[HSE06] trigonal RbCdTlCl6 in P312: unit cell volume = 296.6 Å³, number of formula units Z = 1, volume per atom = 32.96 Å³
[PBE] rhombohedral LaSc(BO3)2 in R-3: unit cell volume (hexagonal axes, 30 atoms) = 361.5 Å³
[r2SCAN+rVV10] monoclinic VSbP in P2/m: unit cell volume (Z = 6) = 341.6 Å³
[r2SCAN+rVV10] ScTiCu4Al2 in P4/mmm: unit cell volume = 110.7 Å³, number of atoms in the cell = 8
[PET-MAD-S 1.6 (machine-learned potential)] cubic SrSiCl6 in Fm-3m: cell volume V (32 atoms) = 1053 Å³, volume per atom = 32.91 Å³
[r2SCAN] hexagonal TiZn2 in P6_3/mmc: unit-cell volume = 177.8 Å³, number of atoms in the cell = 12
[rVV10] β-Ga2Se3: cell volume = 518.4 Å³, number of formula units Z = 4
[SevenNet-0 (machine-learned potential)] CdAc2O4 in I4/mmm: conventional cell volume = 239.9 Å³, number of formula units Z = 2, volume per atom = 17.13 Å³